Computed values

| Compound | Symmetry | Case | Method | ε$_{zz}$ (z normal to the (0001) plane) [%] |
|---|---|---|---|---|
| MgCd2S3 | P3m1 | +1.2% biaxial strain in the (0001) plane | DFT-PBEsol | -1.062 |
| Sc$_{2}$Al$_{3}$BN$_{6}$ | R3 | +1% (0001) biaxial strain | DFT-PBEsol | -1.090 |